Calculated properties

Co₂NiPd₃ (No. 8) | PBEsol | average DOS within approximately ±0.4 eV of the Fermi level 1.183 states/eV per atom | spin polarization near the Fermi level -64.19 % | max. atomic spin moment m_s 1.945 μ_B
O₁₂SrW₄ (No. 229), neutral interstitial C atom, supercell of 34 atoms | optB88-vdW (remark: doubtful: the cell's symmetry or starting geometry may have kept it from a lower structure) | average DOS within approximately ±0.4 eV of the Fermi level 0.358 states/eV per atom
InSb₂ (No. 191) | LDA | average DOS within approximately ±0.4 eV of the Fermi level 0.503 states/eV per atom
C₃Ta₂TiV₃ (No. 156), vanadium-site Mn (site 1 of 3), 1 in every 12 substituted | r²SCAN | average DOS within approximately ±0.4 eV of the Fermi level 0.516 states/eV per atom | spin polarization near the Fermi level -5.49 % | total spin moment m_s of the cell 2.048 μ_B | max. atomic spin moment m_s 2.654 μ_B
In3NAsSb (Cm) | r²SCAN | average DOS within approximately ±0.4 eV of the Fermi level 0.161 states/eV per atom
MoPt₅ (No. 10) | AM05 | average DOS within approximately ±0.4 eV of the Fermi level 1.070 states/eV per atom
rock-salt AsIn, As-site Bi, 1 in every 16 substituted | OFR2 (remark: doubtful) | average DOS within approximately ±0.4 eV of the Fermi level 0.547 states/eV per atom
Ag₃S₈Ti₃ (No. 166), neutral Ti-on-Ag antisite (4-fold site), supercell of 28 atoms | PBEsol | average DOS within approximately ±0.4 eV of the Fermi level 0.461 states/eV per atom